Crystal, Space group, System, Functional, Result, expt.
zinc monoselenide, P3m1, cell parameters taken from ZnS, DFT-HSE06, calculated E_gap 3.18 eV, unstrained ZnSe (F-43m): band gap 2.8 eV (bulk)
Mo0.744W0.256S2, R3m, random alloy, DFT-HSE06, "Ec(k ≈ (0.18, 0.18, 0)) − E_VBM 1.52 eV", -
Ca2FeOsO6, Cmc2_1, -, r2SCAN+U, volumetric mass density 6.14 g cm⁻³, -
Ti3Ir2Zn2, Cmmm, -, DFT-r2SCAN, ⟨V_Bader⟩(Ti) 10.0 Å^3; ⟨V_Bader⟩(Ir) 21.6 Å^3; ⟨V_Bader⟩(Zn) 15.5 Å^3, -